Simulation summary

[PET-OMat-S+D3(BJ) (machine-learned potential)] BaCuAs (I4_1md), (100) slab, 4.4 Å thick film: surface energy σ = 0.87 J m⁻²
[rev-vdW-DF2] La2Pd6P (R-3m), (0001) slab, 5.7 Å thick film (remark: doubtful: it includes the strain energy of another functional's geometry): surface energy σ = 1.19 J m⁻²
[r2SCAN+rVV10] NaAlS2 (I-42d), (211) slab: surface energy σ = 0.76 J m⁻²
[r²SCAN] Dy2Au2In (P4/mbm), (100) slab, top layer half a layer of In, then Au: surface energy σ = 1.22 J m⁻²
[r²SCAN] MnFeAl2 (I4/mmm), (112) slab, top layer MnFeAl2, then MnFeAl2: surface energy σ = 1.64 J m⁻²
[r²SCAN] BaNi2P8 (I4/mmm), (211) slab, spin-unpolarized (remark: perhaps lowered by a distortion): surface energy σ = 0.36 J m⁻²
[r²SCAN] Mn2Fe5GaN8 (I4/mmm), (001) slab: surface energy σ = 0.97 J m⁻²
[LDA] Sr2MgSn (Fm-3m), (110) slab, 11.3 Å thick film (remark: doubtful: it includes the strain energy of another functional's geometry): surface energy σ = 0.62 J m⁻²
[PET-OMat-S (machine-learned potential)] CaRhCoP2 (I-4m2), (100) slab, 7.8 Å thick film: surface energy σ = 1.00 J m⁻²
[vdW-DF] BaTiO3 (P21/m), (001) surface, 6.3 Å film (remark: doubtful: it includes the strain energy of another functional's geometry): surface energy σ = 0.47 J m⁻²
[r²SCAN] UNi4Zn (F-43m), (311) slab: surface energy σ = 1.97 J m⁻²
[r²SCAN] Sr4Ca11AgO16 (I4/mmm), (001) slab: surface energy σ = 0.65 J m⁻²
[r2SCAN+rVV10] La5Ge3N (I4/mcm), (100) slab: surface energy σ = 0.96 J m⁻²
[HSEsol+SOC] TaCu2Zn3 (P4/mmm), (110) slab, 6.0 Å thick film (remark: doubtful: it includes the strain energy of another functional's geometry): surface energy σ = 1.93 J m⁻²
[r²SCAN] LaRhSn2 (Cmcm), (131) slab, top layer Rh, then Sn: surface energy σ = 0.92 J m⁻²
[r²SCAN] Y3Ir (Pnma), (001) slab, top layer 2 Y, then Y: surface energy σ = 1.29 J m⁻²
[r²SCAN] AgNi(SO4)2 (P-1), (010) slab, top layer O (out of SO), then S (out of SO) and O: surface energy σ = 0.49 J m⁻²
[r²SCAN] InBi (P4/mmm), (101) slab (remark: perhaps lowered by a distortion): surface energy σ = 0.22 J m⁻²
[r²SCAN] Ba5Zr4O12 (I4/mmm), (001) slab: surface energy σ = 0.56 J m⁻²
[r²SCAN] Fe4Ir (I4/m), (130) slab: surface energy σ = 2.69 J m⁻²
[r2SCAN+rVV10] La2Ga2Te (R-3m), (0001) surface, ending in half a plane of Te over La: surface energy σ = 1.18 J m⁻²
[r²SCAN] Cu2CdSiS4 (Pmn2_1), (110) slab, top layer CdS, then CuS: surface energy σ = 0.33 J m⁻²
[r²SCAN] BeSi2S (R3m), (0001) surface (remark: may be polar): surface energy σ = 1.05 J m⁻²
[r²SCAN] Ca2Ni3 (Cmce), (110) surface, ending in half a plane of Ni over CaNi: surface energy σ = 1.21 J m⁻²
[LDA+SOC] PdAuSb2 (P-3m1), (10-10) slab, 7.4 Å thick film: surface energy σ = 0.72 J m⁻²
[r2SCAN+rVV10] β-PbO (Pbcm), (201) surface, ending in Pb over half a plane of O and Pb: surface energy σ = 0.40 J m⁻²
[r2SCAN+rVV10] Tc2Se3S (P-1), (001) slab: surface energy σ = 0.18 J m⁻²
[r²SCAN] KLiTlSb (R3m), (11-20) slab, 7.1 Å thick film: surface energy σ = 0.37 J m⁻²
[r²SCAN] K2TaNbO6 (P4mm), (101) slab: surface energy σ = 1.02 J m⁻²
[r²SCAN] Ni12Ga7GeAs4 (P1), (10-1) slab, spin-unpolarized: surface energy σ = 1.38 J m⁻²
[r²SCAN] Hg2Ta2O7 (Fd-3m), (210) surface (remark: perhaps lowered by a distortion): surface energy σ = 1.31 J m⁻²
[r2SCAN+D3(BJ)-ATM] Cs3TaO4 (I-42m), (100) surface, 6.1 Å film: surface energy σ = 0.24 J m⁻²